Simulation summary

| compound | symmetry | functional | remark | result |
|---|---|---|---|---|
| D1a WNi4 | - | DFT (r2SCAN) | - | total magnetic moment 0.00 μB/formula unit |
| Li5 P3 Ti1 | C2/c, No. 15 | hybrid DFT (HSE06) | - | magnetic moment per formula unit 0.00 μB |
| Al3 Co5 | Im-3m, No. 229 | PBEsol+SOC | another spin order may be lower | net magnetic moment 4.18 μB per formula unit |
| Li2AlBS4 | P21 | DFT (PBE) | - | total magnetic moment 0.00 μB/formula unit |